DFT results

According to DFT (r2SCAN), a-SiO2/largely crystalline HfO2 with a dipole layer of mixed oxide, 75% Lu plus 25% Ho (remark: a learned potential made the glass) has a threshold voltage shift ΔV_th of -0.136 V, an extra thickness of 2.443 angstrom and a relative energy per cation (crystalline oxide = 0) of 0.123 eV.